Zr3Sb [I-4], (100) surface, ending in ZrSb over Zr | r2SCAN | half the trace of the surface stress tensor (tensile positive): 2.1 N/m
Nb2SiB [P63/mmc] | PBEsol | cell volume per atom: 14.2 Å³/atom
Sc3Mg2Tc (0001) surface [P-3m1, trigonal] | r²SCAN+rVV10 | E_surf: 1.25 J m-2
Mg2ScPd [F-43m, cubic] | PET-OMat-S (machine-learned potential) | Voigt–Reuss–Hill shear modulus: 18.99 GPa | modulus of elasticity (Hill average): 52.10 GPa | C11: 77.79 GPa | C12: 62.67 GPa | C44: 34.54 GPa | VRH Poisson's ratio: 0.372
Ba3Sn2P4 [P2_1/c, monoclinic] | r²SCAN+rVV10 and r²SCAN | Fröhlich coupling constant α for electrons: 0.902 | electron polaron binding energy Ep: 25 meV | conduction-band polaron mass: 0.50 mₑ | hole Fröhlich coupling constant: 1.43 | hole polaron binding energy: 40 meV | effective LO phonon energy ħω_LO: 28 meV
C15 CaNi2 [Fd-3m, cubic] | r2SCAN | NN Ni–Ni separation: 2.52 Å | shortest Ca–Ni distance: 2.95 Å
Cs2In7Sb [P-4m2, tetragonal] | Eliashberg theory (on r²SCAN's linear response, with PBEsol's spin-orbit correction) | Sommerfeld constant from r2SCAN with any spin-orbit coupling correction included: 15.96 mJ/(mol K²) | anisotropic Eliashberg Tc with the r2SCAN functional (incl. SOC correction, if any): 1.8 K | electron-phonon interaction constant λ: 0.69 | r2SCAN-based isotropic Migdal–Eliashberg critical temperature corrected for spin-orbit interaction where applicable: 1.7 K | superconducting gap variation across the Fermi surface (r2SCAN, SOC-corrected where applicable): 30 % | clean-limit London penetration depth (r2SCAN, with any spin-orbit correction): 75 nm
As2Se2S [C2/m] | r²SCAN+rVV10 | E_hull: 36 meV per atom | cohesive energy per atom: 3.04 eV atom⁻¹ | calculated density: 4.76 g/cm^3
Cu2NpCl6 [P21/c] | r²SCAN+U+rVV10 | cell volume per atom: 24.1 Å³/atom
CaZn5 (0001) surface [P6/mmm, hexagonal], outermost layer CaZn2, subsurface 3 Zn and, on the other side, outermost layer 3 Zn, subsurface CaZn2 | r2SCAN | surface energy γ̄ (mean of top and bottom surfaces): 1.20 J m-2 | average of the principal surface stresses (mean of both faces, tension positive): 1.6 N/m
CsGaH4 [Pnma, orthorhombic] | r2SCAN | K/G: 1.89 | longitudinal sound velocity vL: 2.33 km/s | transverse speed of sound: 1.30 km/s | average sound velocity: 1.44 km/s | Debye temperature θD: 160 K | glass limit of κ_lat: 0.38 W m-1 K-1
YSb3 [Pmm2, orthorhombic] | r²SCAN+rVV10 | NN Sb–Sb separation: 2.91 Å | shortest Y–Sb distance: 3.09 Å
Ba2VO4 (0 0 1) surface [I4/mmm, tetragonal], outermost layer BaO, subsurface VO2, from the bulk band edges | HSE06 | surface EA: 0.18 eV
GaSnIrS2 [Cm, monoclinic] | r2SCAN (remark: signs depend on the cell's orientation) | electronic contribution to the Pockels coefficient r11: -3.81 pm/V | electronic contribution to the Pockels coefficient r21: -1.96 pm/V | electronic contribution to the Pockels coefficient r62: -2.21 pm/V | electronic contribution to the Pockels coefficient r23: 1.65 pm/V | electronic contribution to the Pockels coefficient r31: -1.88 pm/V | electronic contribution to the Pockels coefficient r53: -1.81 pm/V
molysite (iron trichloride) [R-3, rhombohedral] | r²SCAN+U+rVV10 | magnetic moment per atom: 0.00 Bohr magnetons per atom
Y4Se7 [P-42m, tetragonal] | r2SCAN | unscreened Drude plasma energy: 4.02 eV | lowest of the three principal unscreened plasma energies: 0.69 eV | energy of the lowest plasmon mode: 1.70 eV | photon-energy span of the clear window above the plasmon: 0.44 eV | solar absorptance at zero transmittance: 60 % | daylight transmission at 10 nm thickness: 82 %
Al5O8 [P63mc] | r2SCAN | cell volume per atom: 9.1 Å³/atom
Rb3Ca2USe6 [C2/m] | HSE06 | calculated minimum direct band gap: 2.45 eV
Pb2CdI6 [P-31m, trigonal], -1.5% (0001) biaxial strain | LDA | frequency of the lowest Γ-point optical mode (negative values denote imaginary frequencies): 22.62 1/cm
rhombohedral ZnTiO3(0001) grown on hexagonal WSe2(0001) | r²SCAN+rVV10 | ideal work of separation: 0.477 J m-2 | smallest cross-interface atomic separation: 2.86 Å | interface dipole potential step ΔV: 0.567 eV
La3Cu4Al4 [I-43m, cubic] | r2SCAN (remark: metallic, and in good metals electrons carry most of the heat) | K/G: 2.52 | longitudinal sound velocity vL: 4.53 km/s | transverse speed of sound: 2.31 km/s | average sound velocity: 2.59 km/s | Debye temperature θD: 280 K | glass limit of κ_lat: 0.67 W m-1 K-1
InGaHf2N2Cl2 [P-3, trigonal] | r²SCAN+rVV10 | shear modulus: 13 GPa | Young's modulus E: 36 GPa
Ca2PdPtO6 [P312, trigonal] | PBEsol (remark: doubtful) | directionally averaged hole effective mass (harmonic mean): 2.705 mₑ
AgAl(SO4)2 [C2/m], electrons | HSE06 with spin–orbit coupling | 600 K Seebeck coefficient when doped to 1e+18 carriers per cubic centimeter: -519 μV/K | 600 K Seebeck coefficient when doped to 1e+19 carriers per cubic centimeter: -323 μV/K | 600 K Seebeck coefficient when doped to 1e+20 carriers per cubic centimeter: -143 μV/K